Computed values

- chalcopyrite zinc tin phosphide (space group I4̄2d, No. 122): r2SCAN meta-GGA temperature derivative of the energy gap at 300 K -0.37 meV/K, zero-point renormalization of the band gap -74 meV, ΔEg at 300 K relative to the static-lattice gap -147 meV, ΔEg (0 K → 300 K) -73 meV, average electronic dielectric constant 10.50 [observed: electronic permittivity = 8.08 (chalcopyrite, 300 K)]